DFT results

Formula	Space group	Theory	Cell volume V (hexagonal axes) [Å³]	Number of atoms in the cell	Volume per atom [Å³]
Cl$_2$GeY$_2$	R$\bar{3}$m	r2SCAN+rVV10	394.5	15	26.30